First-principles data

We ran r2SCAN+D4 on tetragonal La2Rh2CdH5 (space group P4/mbm, #127) and found that its volume of the unit cell (Z = 2) is 272.2 Å³.

We ran DFT (PBEsol) on tetragonal AgAl2S4 (space group P-42m, #111) and found that its cell volume is 148.7 Å³ and its number of formula units Z is 1.

When trigonal Ga3PAs2 (space group P3m1, #156) is calculated with r2SCAN meta-GGA, the unit cell volume (Z = 1) is 131.3 Å³.

We ran DFT (PBEsol) on monoclinic GaAl4As2Sb3 (space group Cm, #8) and found that its unit cell volume is 530.8 Å³ and its number of formula units Z is 2.

We ran HSE06 hybrid DFT on tetragonal SrBaZnN2 (space group I4mm, #107) and found that its cell volume is 209.0 Å³ and its number of atoms in the cell is 10.

We ran PET-OMat-S (machine-learned potential) on rhombohedral LiFeHf2O6 (space group R3, #146) and found that its unit cell volume (hexagonal axes, Z = 3) is 348.0 Å³.

We ran r2SCAN meta-GGA on orthorhombic TlRa2Ca3Cu4O11 (space group Pmm2, #25) and found that its conventional cell volume is 287.1 Å³, its number of formula units Z is 1 and its volume per atom is 13.67 Å³.

When orthorhombic Al2NP (space group Pmc21, #26) is calculated with DFT (PBE), the unit cell volume is 120.0 Å³ and the number of atoms in the cell is 8.